DFT results

At the hybrid DFT (HSE06) level, Sc4HfZrIn2 in I4/mmm shows a formation energy from the elements of -0.28 eV per atom.